## monoclinic CaAuScSe3 in P2_1/m
r2SCAN meta-GGA results
imaginary part of the dielectric constant due to interband transitions at 3 eV: 8.9
imaginary part of the dielectric constant due to interband transitions at 5 eV: 7.9

## orthorhombic BaSrPtAg in Amm2
r2SCAN meta-GGA results
imaginary part of the dielectric constant due to interband transitions at 0.5 eV: 21
imaginary part of the dielectric constant due to interband transitions at 0.75 eV: 15
imaginary part of the dielectric constant due to interband transitions at 1 eV: 6.4
imaginary part of the dielectric constant due to interband transitions at 1.25 eV: 9.6
imaginary part of the dielectric constant due to interband transitions at 1.5 eV: 17
imaginary part of the dielectric constant due to interband transitions at 2 eV: 9.3

## YNiCu4 in P-6m2
r2SCAN meta-GGA results
imaginary part of the dielectric constant due to interband transitions at 3 eV: 8.2
imaginary part of the dielectric constant due to interband transitions at 5 eV: 5.3

## CaPt3P in P4/nmm
r2SCAN meta-GGA results
imaginary part of the dielectric constant due to interband transitions at 3 eV: 12
imaginary part of the dielectric constant due to interband transitions at 5 eV: 5.6

## orthorhombic LaNiAl3 in Pnma
r2SCAN meta-GGA results
imaginary part of the dielectric constant due to interband transitions at 3 eV: 16
imaginary part of the dielectric constant due to interband transitions at 5 eV: 8.9

## cubic Yb4Rh7As6 in Im-3m
r2SCAN meta-GGA results
imaginary part of the dielectric constant due to interband transitions at 3 eV: 11
imaginary part of the dielectric constant due to interband transitions at 5 eV: 8.8

## hexagonal SrPd3Tl2 in P6/mmm
r2SCAN meta-GGA results
imaginary part of the dielectric constant due to interband transitions at 0.5 eV: 34
imaginary part of the dielectric constant due to interband transitions at 0.75 eV: 24
imaginary part of the dielectric constant due to interband transitions at 1 eV: 23
imaginary part of the dielectric constant due to interband transitions at 1.25 eV: 28
imaginary part of the dielectric constant due to interband transitions at 1.5 eV: 27
imaginary part of the dielectric constant due to interband transitions at 2 eV: 15

## rhombohedral LaMgCu4Al2 in R-3m
r2SCAN meta-GGA results
imaginary part of the dielectric constant due to interband transitions at 0.5 eV: 77
imaginary part of the dielectric constant due to interband transitions at 0.75 eV: 43
imaginary part of the dielectric constant due to interband transitions at 1 eV: 30
imaginary part of the dielectric constant due to interband transitions at 1.25 eV: 21
imaginary part of the dielectric constant due to interband transitions at 1.5 eV: 14
imaginary part of the dielectric constant due to interband transitions at 2 eV: 12

## tetragonal Ag4Au5 in I4/mmm
r2SCAN meta-GGA results
imaginary part of the dielectric constant due to interband transitions at 3 eV: 4.5
imaginary part of the dielectric constant due to interband transitions at 5 eV: 4.1

## tetragonal YRh5In4 in P4/mmm
r2SCAN meta-GGA results
imaginary part of the dielectric constant due to interband transitions at 0.5 eV: 43
imaginary part of the dielectric constant due to interband transitions at 0.75 eV: 36
imaginary part of the dielectric constant due to interband transitions at 1 eV: 31
imaginary part of the dielectric constant due to interband transitions at 1.25 eV: 22
imaginary part of the dielectric constant due to interband transitions at 1.5 eV: 18
imaginary part of the dielectric constant due to interband transitions at 2 eV: 16

## LaCuAs in P63/mmc
r2SCAN meta-GGA results
imaginary part of the dielectric constant due to interband transitions at 3 eV: 9.2
imaginary part of the dielectric constant due to interband transitions at 5 eV: 8.9

## hexagonal La4Au9Al13 in P-6m2
r2SCAN meta-GGA results
imaginary part of the dielectric constant due to interband transitions at 0.5 eV: 88
imaginary part of the dielectric constant due to interband transitions at 0.75 eV: 58
imaginary part of the dielectric constant due to interband transitions at 1 eV: 37
imaginary part of the dielectric constant due to interband transitions at 1.25 eV: 27
imaginary part of the dielectric constant due to interband transitions at 1.5 eV: 22
imaginary part of the dielectric constant due to interband transitions at 2 eV: 16

## rhombohedral La8SnSb3Te4 in R-3m
r2SCAN+rVV10 results
imaginary part of the dielectric constant due to interband transitions at 3 eV: 8.4
imaginary part of the dielectric constant due to interband transitions at 5 eV: 8.8

## monoclinic La3Ni2Cu4 in C2/m
r2SCAN meta-GGA results
imaginary part of the dielectric constant due to interband transitions at 3 eV: 12
imaginary part of the dielectric constant due to interband transitions at 5 eV: 4.2

## orthorhombic LaPt2Ga in Pnma
r2SCAN meta-GGA results
imaginary part of the dielectric constant due to interband transitions at 3 eV: 14
imaginary part of the dielectric constant due to interband transitions at 5 eV: 8.2

## YPtZn2Ga in Imm2
r2SCAN meta-GGA results
imaginary part of the dielectric constant due to interband transitions at 3 eV: 13
imaginary part of the dielectric constant due to interband transitions at 5 eV: 6.9